- KBiF4 [Pmmn]: r2SCAN (remark: with a line 99% as strong at 179 cm⁻¹) strongest Raman line between 120 and 400 cm⁻¹ 297 cm⁻¹